Crystal; Symmetry; Theory; Remark; Result
C2Si2Ti3V; P3m1, trigonal; HSE06 hybrid DFT; -; "volume of the conventional unit cell 97.62 Å³; number of atoms in the cell 8"
face-centered cubic platinum; -; DFT (PBEsol); -; "volume of the conventional unit cell 60.19 Å³; number of atoms in the cell 4"
BeGeLi2O4; Pc, monoclinic; DFT (PBE); -; "volume of the conventional unit cell 154.6 Å³; number of atoms in the cell 16; volume per atom 9.660 Å³"
LiCo2GaO4; I-42m; HSE06 hybrid DFT; -; volume of the conventional unit cell (Z = 2) 182.1 Å³
Co5Rh; C2/m, monoclinic; SevenNet-l3i5 (machine-learned potential); -; volume of the conventional unit cell (12 atoms) 137.1 Å³
Ge2MoSi2W; Cmmm, orthorhombic; LAK; -; volume of the conventional unit cell (12 atoms) 173.6 Å³
delta-AuSn; P63/mmc; MACE-MPA-0 (machine-learned potential); -; "volume of the conventional unit cell 95.39 Å³; number of formula units Z 2"
Ga3Na3S4; C2/m, monoclinic; r2SCAN meta-GGA; -; "volume of the conventional unit cell 857.6 Å³; number of formula units Z 4; volume per atom 21.44 Å³"
Ca2Ge3InIr4; P-4m2, tetragonal; PET-OMat-S (machine-learned potential); -; "volume of the conventional unit cell (Z = 1) 192.0 Å³; volume per atom 19.20 Å³"
Ag6InSb; I4/mmm, tetragonal; r2SCAN meta-GGA; -; "volume of the conventional unit cell (16 atoms) 308.8 Å³; volume per atom 19.30 Å³"
GeTa; F-43m, cubic; DFT (PBEsol); -; "volume of the conventional unit cell 193.9 Å³; number of formula units Z 4"
Al3CuO5; Pmn2_1, orthorhombic; r2SCAN meta-GGA; -; volume of the conventional unit cell (18 atoms) 177.1 Å³
Ga2MgN4Si; Pmm2, orthorhombic; DFT-LDA; -; "volume of the conventional unit cell (8 atoms) 86.20 Å³; volume per atom 10.78 Å³"
AgGa2NaO4; I-4, tetragonal; r2SCANh; -; volume of the conventional unit cell (Z = 2) 211.0 Å³
K2LuZn3Ge3; P3m1; DFT (PBEsol); -; volume of the conventional unit cell (Z = 1) 217.2 Å³
GeSiTi; P2/c, monoclinic; r2SCAN meta-GGA; -; volume of the conventional unit cell (Z = 4) 178.8 Å³
CrC6O6 (hexacarbonylchromium(0)); Pnma, orthorhombic; B3LYP; it relaxed far from the starting structure; volume of the conventional unit cell (Z = 4) 1627 Å³
Ba2SrNp3N8; R3m; r2SCAN meta-GGA; -; "volume of the conventional unit cell (hexagonal axes) 794.2 Å³; number of formula units Z 3; volume per atom 18.91 Å³"
C2CrPr2; Pnma, orthorhombic; DFT (PBE); -; volume of the conventional unit cell (20 atoms) 359.8 Å³
Pb4Zr3O10; I4/mmm; r2SCAN meta-GGA; -; "volume of the conventional unit cell 507.4 Å³; number of formula units Z 2; volume per atom 14.92 Å³"
Ca2LaN5Ti2; I4/mmm, tetragonal; r2SCAN meta-GGA; -; "volume of the conventional unit cell 290.2 Å³; number of formula units Z 2"
ScGaAl2N4; P2/m; DFT (PBEsol); -; volume of the conventional unit cell (8 atoms) 74.40 Å³
AlB2LuO6; R-3, rhombohedral; OFR2; -; "volume of the conventional unit cell (hexagonal axes, Z = 3) 284.4 Å³; volume per atom 9.480 Å³"
InGaN2; R3m; DFT-LDA; -; "volume of the conventional unit cell (hexagonal axes, 12 atoms) 158.6 Å³; volume per atom 13.22 Å³"
NiNbTe2; Pmna; r2SCAN+rVV10; -; "volume of the conventional unit cell 364.3 Å³; number of atoms in the cell 16; volume per atom 22.77 Å³"
AlCa3FeO12Si3; Ia-3, cubic; r2SCAN+U; -; "volume of the conventional unit cell 1710 Å³; number of atoms in the cell 160"
Cu5Ir; R32, rhombohedral; HSE12s; -; volume of the conventional unit cell (hexagonal axes, Z = 3) 224.8 Å³
InMn2Zn; P4/mmm, tetragonal; r2SCAN meta-GGA; -; "volume of the conventional unit cell 65.60 Å³; number of atoms in the cell 4; volume per atom 16.40 Å³"
AlAu2; P6_3/mmc, hexagonal; PBE+D4; -; "volume of the conventional unit cell 98.14 Å³; number of atoms in the cell 6; volume per atom 16.36 Å³"
CrIn; Fd-3m, cubic; HSE06 hybrid DFT; -; "volume of the conventional unit cell 319.0 Å³; number of formula units Z 8"
Au2Cs3NaSb2; Pm, monoclinic; r2SCAN meta-GGA; -; "volume of the conventional unit cell 313.9 Å³; number of atoms in the cell 8"
AgAu3Ta4Zr4; I4mm, tetragonal; DFT (PBEsol); -; volume of the conventional unit cell (Z = 2) 447.5 Å³